First-principles data

| formula | space group | system | method | remark | result | measured |
|---|---|---|---|---|---|---|
| Ba3TiNb2O9 | P-3m1 | - | r2SCAN+U | - | ρλ along the worst axis 26.7 ×10⁻¹⁶ Ω m² | - |
| tetragonal Zn<sub>2</sub>Rh<sub>4</sub>TiHf | P4/mmm | - | DFT (r2SCAN) | - | unscreened intraband plasma energy 2.59 eV; lowest plasmon frequency 14.78 eV; LSPR quality factor −ε′/ε″ (λ = 633 nm) 0.10; percentage of solar radiation absorbed by an opaque slab 44 %; visible light transmittance of a 10 nm film 35 %; hyperbolic window width 0.00 eV | - |
| trigonal BiKGeTe<sub>3</sub> | P3m1 | - | r2SCAN+rVV10 | - | volume 33.0 A^3/atom | - |
| orthorhombic MnTi<sub>3</sub> | Cmcm | - | DFT (r2SCAN) | - | ε<sub>1</sub> at 633 nm 1.8; absorptive part ε<sub>2</sub> of the complex permittivity for 633 nm light 17 | - |
| triclinic Ca<sub>10</sub>CO<sub>27</sub>P<sub>6</sub> | P1 | - | DFT (r2SCAN) | - | ΔE<sub>hull</sub> 0.0 meV atom⁻¹; energy of cohesion 5.92 eV/atom; volumetric mass density 3.16 g/cc | Ca10CO27P6 (apatite): density 3.16 g/cm³ (X-ray density, from lattice parameters) |
| tetragonal CdRb<sub>2</sub>Cl<sub>4</sub> | I4/mmm | - | r2SCAN+rVV10 | - | nearest-neighbour Cd–Cl distance 2.59 Å; nearest-neighbour Rb–Cl distance 3.21 Å | - |
| monoclinic C<sub>12</sub>H<sub>6</sub>Br<sub>4</sub> | C2/c | - | r2SCAN+rVV10 shifted to the HSE06 gap | - | long-wavelength refractive index 1.89; high-frequency dielectric constant ε<sub>∞</sub> 3.58; RI at 589 nm 1.96; birefringence Δn at long wavelengths 0.380; birefringence at 589 nm 0.431; Abbe number V<sub>d</sub> 19 | - |
| zinc-blende MgTe | - | temperature: 600, carriers: electrons, doping: 19 | DFT (r2SCAN) | - | input longitudinal modulus for the AMSET calculation 61 GPa | - |
| C-type Sc<sub>2</sub>O<sub>3</sub> | - | nitrogen on the oxygen site paired with zirconium on the scandium site | hybrid DFT (HSE06) | - | (0/2-) defect level above the top of the valence band 5.48 eV; (0/2-) defect level below the bottom of the conduction band 0.22 eV | - |
| hexagonal Sn<sub>3</sub>Ti<sub>2</sub>Zr<sub>3</sub> | P6<sub>3</sub>/mcm | - | DFT (r2SCAN) | metallic, and in good metals electrons carry most of the heat | K/G 1.91; P-wave velocity V<sub>P</sub> 5.24 km/s; shear sound velocity 2.91 km/s; v<sub>m</sub> 3.24 km/s; θ<sub>Debye</sub> 350 K; minimum phonon thermal conductivity 0.81 W/mK | - |
| trigonal Nb<sub>2</sub>Ba<sub>4</sub>O<sub>9</sub> | P-3m1 | - | DFT (r2SCAN) | - | m* of holes parallel to the (001) plane 2.3 m₀; effective mass of holes in the c direction 27 m₀ | - |
| rhombohedral Co<sub>2</sub>Fe<sub>3</sub>WP<sub>6</sub>O<sub>24</sub> | R3 | - | r2SCAN+U | - | K/G 2.58; P-wave velocity V<sub>P</sub> 7.44 km/s; shear sound velocity 3.76 km/s; v<sub>m</sub> 4.22 km/s; θ<sub>Debye</sub> 545 K; minimum phonon thermal conductivity 1.6 W/mK | - |
| orthorhombic Ca<sub>3</sub>Si<sub>4</sub> | Immm | - | DFT (r2SCAN) | - | volumetric mass density 2.47 g/cc; decomposition energy (negative if stable) 26 meV atom⁻¹; energy of cohesion 4.07 eV/atom; density of states at the Fermi level 0.47 per eV per atom | - |
| monoclinic K<sub>2</sub>Co<sub>3</sub>V<sub>2</sub>O<sub>10</sub>H<sub>2</sub> | C2/m | - | r2SCAN+U | - | incompressibility 70 GPa | - |
| amorphous In<sub>0.16</sub>Ge<sub>0.06</sub>Te<sub>0.61</sub>Se<sub>0.17</sub> | - | - | r2SCAN with HSE06's shift | a learned potential made the glass | refractive index at a wavelength of 1550 nm 4.132 | - |
| hexagonal In<sub>4</sub>Au<sub>6</sub>Ba | P-6 | - | DFT (r2SCAN) | - | DOS at E<sub>F</sub> with SOC 0.43 per eV per atom | - |
| hexagonal Sn<sub>2</sub>Mo | P6<sub>2</sub>22 | - | DFT (r2SCAN) | - | volume 20.8 A^3/atom | - |
| W3Se4S2 | P-6m2 | Nb on W's site, site 1a at 0 0 0 | r2SCAN+rVV10 with HSE06 band edges | further charges may be stable; The perfect crystal gains by a distortion that a defect or a carrier set off in another calculation, so it is probably unstable at 0 K, and these numbers are for the undistorted form | (0/-) defect level above the top of the valence band 0.11 eV; (0/-) defect level below the bottom of the conduction band 0.96 eV | - |
| CdZn3Se2Te2 | Cm | +3.6% biaxial strain in the (001) plane | hybrid DFT (HSE06) | - | a-axis lattice constant 16.36 Å; unit-cell edge length b 4.413 Å; unit cell dimension c 7.281 Å; volumetric mass density 5.264 g/cc; average nearest-neighbor distance 2.565 Å; shortest bond length from Cd to its first coordination sphere 2.687 Å | - |
| cubic Au<sub>2</sub>PdCr | Fm-3m | - | DFT (r2SCAN) | - | nearest-neighbour Cr–Au distance 2.78 Å; nearest-neighbour Pd–Au distance 2.78 Å | - |
| hexagonal NaGeAs | P6<sub>3</sub>mc | - | DFT (r2SCAN) | - | net spin moment 0.00 μ_B/atom | - |
| ZnAl2B6 | P6/mmm | - | PET-OMat-S (machine-learned potential) | - | volume 8.7 A^3/atom | - |
| monoclinic ThCeSr<sub>2</sub>As<sub>4</sub> | P2/m | - | r2SCAN+rVV10 | - | K/G 1.61; P-wave velocity V<sub>P</sub> 4.36 km/s; shear sound velocity 2.54 km/s; v<sub>m</sub> 2.82 km/s; θ<sub>Debye</sub> 274 K; minimum phonon thermal conductivity 0.56 W/mK | - |
| tetragonal Nb<sub>3</sub>Te<sub>2</sub> | I4/mmm | - | r2SCAN+D4 | - | barrier height for layer gliding 2.96 meV Å⁻²; barrier height for layer gliding (at the higher-barrier gap where there are two) 2.96 meV Å⁻² | - |
| BaH<sub>2</sub> (001)/hexagonal CdS (10-10) stack | - | - | r2SCAN+rVV10 with HSE06 band edges | - | valence-band offset (BaH<sub>2</sub> minus CdS) 0.372 eV; conduction-band offset (BaH<sub>2</sub> minus CdS) 2.06 eV | - |
| tetragonal AlNi<sub>3</sub>S<sub>4</sub> | I-42m | - | MACE-MPA-0 (machine-learned potential) | without LO-TO splitting | ω<sub>max</sub>(Γ) 382 1/cm | - |
| CaSnBi2 | I-42d | - | r2SCAN+rVV10 | - | volume 38.5 A^3/atom | - |
| MgB<sub>7</sub> (011)/rhombohedral GeTe (11-20) stack | - | - | r2SCAN+rVV10 with HSE06 band edges | - | valence-band offset (MgB<sub>7</sub> minus GeTe) -0.90 eV; conduction-band offset (MgB<sub>7</sub> minus GeTe) 0.55 eV | - |
| orthorhombic InZn<sub>5</sub> | Cmmm | - | DFT (r2SCAN) | - | 450 nm reflectance 81 %; 550 nm reflectance 78 %; 633 nm reflectance 91 %; 650 nm reflectance 93 % | - |
| monoclinic Rb<sub>2</sub>Ge<sub>3</sub>P<sub>3</sub> | C2/m | - | r2SCAN+rVV10 | - | hole eff. mass (2° from a) 0.78 m₀; b-axis hole mass m<sub>h</sub>,b 2.4 m₀; hole mass 2° off the ab-plane normal 6.2 m₀ | - |
| K2BaMo2O8 | R-3m | electrons | HSE06 with spin–orbit coupling | - | peak τ-scaled power factor σS²/τ at room temperature 12 ×10¹⁰ W/(m K² s); peak τ-scaled power factor σS²/τ at 600 K 16 ×10¹⁰ W/(m K² s); peak τ-scaled power factor σS²/τ at 900 K 16 ×10¹⁰ W/(m K² s) | - |
| Sn7GeO16 | Immm | Al on Sn's site, site 2a at 0 0 0 | r2SCAN with HSE06 band edges | further charges may be stable | photoluminescence linewidth at room temperature for recombination of a conduction-band electron with the defect in charge state 0 0.63 eV | - |